{"compound": "Sc3As2S", "space_group": "Immm, #71", "method": "GGA-PBEsol", "unit cell volume [Å³]": 226.9, "number of formula units Z": 2}
{"compound": "VWIrRh5", "space_group": "Amm2, #38", "method": "HSE12s", "cell volume V (16 atoms) [Å³]": 215.1}
{"compound": "Nb4CN4", "space_group": "I4/m, #87", "method": "PET-OMAD-S (machine-learned potential)", "unit cell volume [Å³]": 202.8, "number of formula units Z": 2, "volume per atom [Å³]": 11.27}
{"compound": "CaAl2Si2", "space_group": "P-3m1", "method": "r²SCAN", "unit-cell volume [Å³]": 105.4, "number of atoms in the cell": 5, "volume per atom [Å³]": 21.07}